DFT results

Formula, Symmetry, System, lab value, Functional, Remark, Result
Nb₅Ta₄Ti₂, "P1̄, triclinic", -, -, r²SCAN, -, atomic volume 17.9 Å^3/atom
powellite (calcium molybdate), -, +2% equibiaxial strain in (001), "unstrained CaMoO4 (powellite, I41/a): refractive index = 1.97 (at 589 nm, anisotropic crystal), size of the birefringence = 0.011 (at 589 nm)", GGA-PBEsol, -, lowest Γ-point phonon frequency excluding acoustic modes (imaginary reported as negative) 114.0 cm⁻¹; mean high-frequency relative permittivity 4.010; n∞ (orientational average) 2.003; birefringence Δn (ne − no) 0.006
BaGe₂Zn₂, "I4/mmm, tetragonal", -, -, r²SCAN, -, Ba 5d contribution to N(EF) in states per eV per Ba atom 0.28; Zn 3d contribution to N(EF) in states per eV per Zn atom 0.012; Ge 4s contribution to N(EF) in states per eV per Ge atom 0.047; Ge 4p contribution to N(EF) in states per eV per Ge atom 0.44
SrLa2Co, R-3m, -, -, r²SCAN, -, ε2^inter(3 eV) 10; ε2^inter(5 eV) 2.7
Y₂(CO₃)₃ (yttrium carbonate), "I2₁3, cubic", -, -, r²SCAN, -, Pugh's ductility index (B/G) 2.22; P-wave velocity VP 5.93 km/s; shear-wave speed cs 3.15 km/s; average speed of sound 3.52 km/s; Debye temperature TD 439 K; minimum lattice thermal conductivity κ_min 1.2 W m-1 K-1
CoNi, "Pm3̄m, cubic", -, -, HISS, -, atomic volume 11.4 Å^3/atom
Cu₂Ge₂Mg₂Sr, "R3̄m, rhombohedral", -, -, r²SCAN, -, a-axis plasma energy 4.0 eV; ωp (E ∥ c) 2.8 eV
B₆O₁₂Ra₂Yb, "R3̄, rhombohedral", -, -, r²SCAN, -, real part of the dielectric function at 633 nm 2.7; imaginary part of the dielectric constant at a wavelength of 633 nm 0.50
Cl₉Cs₅Nb₂S₄, "Immm, orthorhombic", -, -, r2SCAN + spin-orbit coupling, -, relaxation-time-normalized electrical conductivity of the undoped crystal at 900 K 7.7e-05 ×10¹⁸ per Ω m s
C₁₆H₂₀N₂O, "C2, monoclinic", -, -, r2SCAN+rVV10, -, ΔE_hull 127 meV per atom; cohesive energy per atom 4.81 eV/atom; mass per unit volume 1.22 g cm⁻³
F₆PdTl₃, "I4/m, tetragonal", -, -, r²SCAN, -, theoretical band gap 0.69 eV
HfScSe₃, "C2/m, monoclinic", -, -, r²SCAN, -, Vzz(Sc) 1.24 ×10²¹ V/m²; EFG asymmetry parameter η at the Sc site 0.65; Sc quadrupolar coupling magnitude 6.62 MHz; highest ν_NQR(Sc) 1.36 MHz; Vzz(Hf) 5.91 ×10²¹ V/m²; EFG asymmetry parameter η at the Hf site 0.37
B₃NiRh₃, "R3̄, rhombohedral", -, -, r²SCAN, -, unscreened Drude plasma energy 3.26 eV; lowest principal unscreened plasma frequency 3.19 eV; lowest volume plasmon energy Ep 22.70 eV; solar absorptance of an opaque sample 44 %; daylight transmission at 10 nm thickness 28 %; spectral width of the indefinite-permittivity range 0.00 eV
Ba₃HfO₉PbSn, "P3m1, trigonal", -, -, MACE-MPA-0+D3(BJ) (machine-learned potential), -, atomic volume 15.0 Å^3/atom
HgMg₃S₂Te₂, "P3m1, trigonal", -, -, HSE, -, theoretical minimum vertical band gap 1.305 eV; hole eff. mass (directional harmonic avg.) 0.299 m₀
GeMg₆O₈, "Fm3̄m, cubic", -, -, GGA-PBEsol, -, "lowest Γ-point phonon frequency excluding acoustic modes (imaginary reported as negative) 206.6 cm⁻¹; mean high-frequency relative permittivity 3.161; isotropic average of the lattice thermal conductivity tensor at 300 K 14.12 W m-1 K-1; mean phonon thermal conductivity κph at 300 K, excluding phonon-isotope scattering 14.51 W m-1 K-1; n∞ (orientational average) 1.778; birefringence Δn (ne − no) 0.000"
BaHgSe₂, "Pmc2₁, orthorhombic", "Ba self-interstitial, growth conditions giving the lowest defect formation energy", -, r2SCAN+rVV10 with HSE06 band edges, further charges may be stable, formation energy in the +2 charge state with the Fermi level at the valence band maximum 0.10 eV; formation energy in the 0 charge state with the Fermi level at the valence band maximum 1.93 eV
MnFeGa, I4mm, -, -, RPA@PBEsol, doubtful: it includes the strain energy of another functional's geometry, ΔHf -0.06 eV/atom
NiP₄V₃, "Pm, monoclinic", -, -, r²SCAN, -, Weiss temperature θW -156 K
FeMn₃Sc₂, "Cmcm, orthorhombic", -, -, r²SCAN, -, modulus of rigidity 60 GPa; elastic modulus 142 GPa
Ga₃Sc₄Si, "Pmm2, orthorhombic", "neutral Si vacancy, 32-atom cell, μi = μi(pure element)", -, mBEEF, doubtful: it includes the strain energy of another functional's geometry, defect formation energy 2.61 eV
MgZrPd2Bi2, I-42d, -, -, r²SCAN, -, CIELAB lightness L* 76; a* coordinate in CIELAB color space 1; CIELAB b* 0.00; CIELAB chroma C* 1
Na₁₅Sn₄, "I4̄3d, cubic", -, -, r²SCAN, -, optical absorption per unit volume of a small spherical particle in water between 400 and 700 nm 22 μm²/μm³; optical absorption per unit volume of a small spherical particle in water between 700 and 1350 nm 4.5 μm²/μm³
NbVF6, I4/mmm, -, -, GGA-PBEsol, -, density of states within about 0.4 eV of the Fermi energy 0.522 states/eV per atom; maximum local spin moment 1.983 μB